1. Sr (111)–SrHfO3 (001) (orthorhombic perovskite structure) interface: r²SCAN+rVV10 with HSE06 band edges electron barrier 0.851 eV
2. ScSi in contact with Si (001), with Bi segregated at the interface: r²SCAN with HSE06 band edges (remark: this method failed its lab check) electron barrier 0.27 eV, hole barrier 0.85 eV
3. Sn in contact with InGaP2 (110): r²SCAN with HSE06 band edges (remark: this method failed a lab check: a barrier's change between two contacts on one III–V crystal; this method failed a lab check: a barrier's change between two nitrides or other such compounds on Si or Ge) electron barrier 0.874 eV, hole barrier 0.859 eV
4. marcasite-type NiSb2 (010) contact to tetragonal Rb2HgO2 (110), lattice match 2: r²SCAN+rVV10 with HSE06 band edges (remark: this method failed a lab check: a barrier's change between two metals on one substrate) electron barrier 0.579 eV, hole barrier 2.81 eV